According to LDA, InAl₃P₂As₂ in Amm2, No. 38 has a unit cell volume of 356.4 Å³ and a number of formula units Z of 2.
According to r2SCAN, ZrCo₃Si₂ in P6/mmm, No. 191 has a unit cell volume (Z = 1) of 75.42 Å³.
According to r2SCAN, NpTe₂ in Immm, No. 71 has a unit cell volume of 594.7 Å³, a number of formula units Z of 6 and a volume per atom of 33.04 Å³.
At the SevenNet-0+D3(BJ) (machine-learned potential) level, MgZn₂O₃ in Cmc2₁, No. 36 shows a unit cell volume of 289.9 Å³ and a number of atoms in the cell of 24.
At the HSE06 level, ilmenite NiTiO₃ (remark: not the ground state) shows a unit cell volume (hexagonal axes, Z = 6) of 301.2 Å³.
According to r2SCAN, InAl₃N₃P in P3m1, No. 156 has a unit cell volume (8 atoms) of 111.1 Å³.
According to LDA, In₂GeHfO₇ in Cm, No. 8 has a unit cell volume of 300.7 Å³, a number of formula units Z of 2 and a volume per atom of 13.67 Å³.
According to PET-OMat-S+D3(BJ) (machine-learned potential), HfTiPt2S8 in P2/m has a unit cell volume (12 atoms) of 229.8 Å³.
At the WC level, luzonite-type In3GaAs4 in P-43m shows a unit cell volume of 218.4 Å³, a number of formula units Z of 1 and a volume per atom of 27.30 Å³.
According to r2SCAN, MgNbO3 in R-3 has a unit cell volume (hexagonal axes) of 331.5 Å³ and a number of formula units Z of 6.
According to r2SCAN, ThGeO in P4/nmm has a unit cell volume (6 atoms) of 122.2 Å³ and a volume per atom of 20.37 Å³.
According to PBEsol, CaCu5-type LaCo5 in P6/mmm has a unit cell volume of 82.56 Å³ and a number of atoms in the cell of 6.
At the r2SCAN level, Ca2Pt2Au in C2/c shows a unit cell volume (Z = 4) of 425.2 Å³.
According to r2SCAN+D3(BJ), W4S6TeSe in Pm has a unit cell volume of 230.2 Å³, a number of formula units Z of 1 and a volume per atom of 19.19 Å³.
According to M06-SX, CaZrN₂ in R3̄m, No. 166 has a unit cell volume (hexagonal axes) of 160.3 Å³ and a number of atoms in the cell of 12.
According to MACE-MPA-0 (machine-learned potential), CoNi₂Cu₃Sn₆ in P3m1, No. 156 has a unit cell volume of 219.6 Å³, a number of formula units Z of 1 and a volume per atom of 18.30 Å³.
At the PBEsol level, kotulskite (PdTe) in P6₃/mmc, No. 194 shows a unit cell volume of 84.16 Å³ and a number of formula units Z of 2.
At the r2SCAN+rVV10 level, Rb₂MgNiBr₆ in P3̄m1, No. 164 shows a unit cell volume of 573.8 Å³ and a number of atoms in the cell of 20.
At the r2SCAN level, Ni₂CN in P4/mmm, No. 123 shows a unit cell volume (Z = 1) of 33.02 Å³.
According to r2SCAN+rVV10, C₄H₁₀BrNO in P2₁/c, No. 14 has a unit cell volume (68 atoms) of 608.6 Å³.
At the r2SCAN level, Ni₅Nb₃O₁₂ in R3, No. 146 shows a unit cell volume (hexagonal axes, Z = 3) of 634.2 Å³.
At the BEEF-vdW level, 1T-HfS2 in P-3m1 shows a unit cell volume (3 atoms) of 72.47 Å³ and a volume per atom of 24.16 Å³.
According to r2SCAN+rVV10, K₂Y₄Sn₂S₁₁ in P4/ncc, No. 130 has a unit cell volume of 2071 Å³, a number of atoms in the cell of 76 and a volume per atom of 27.25 Å³.
At the r2SCAN level, TaNb₂V in P4/mmm, No. 123 shows a unit cell volume (Z = 1) of 68.80 Å³ and a volume per atom of 17.20 Å³.